Calculated properties

| Crystal | Symmetry | System | Method | Result |
|---|---|---|---|---|
| SnSe(100) (Pnma)/chalcopyrite CuAlTe₂(110) | - | - | r²SCAN+rVV10 with HSE06 band edges | valence band step from CuAlTe₂ to SnSe -0.14 eV; conduction band step from CuAlTe₂ to SnSe -1.27 eV |
| FeIr₄In₃ | No. 123 | +2.4% biaxial strain in the (001) plane | r2SCAN | mean atomic volume 16.1 Å³ per atom |